First-principles data

Ba3CaO4 in Amm2
functional: HSE06 hybrid DFT
calculated band gap: 3.8 eV

Sr2Pd2Ga in Fdd2
functional: r2SCAN meta-GGA
calculated band gap: 0.0 eV

CeMn4S8 in R-3m
functional: HSE06 hybrid DFT
calculated band gap: 0.0 eV

CuSi2P3 in Imm2, -3% biaxial strain in the (100) plane, other dimensions held
functional: SCAN
calculated band gap: 0.0 eV

strontium hafnium fluoride SrHfF<sub>6</sub> in No. 67
functional: HSE06 hybrid DFT
calculated band gap: 9.6 eV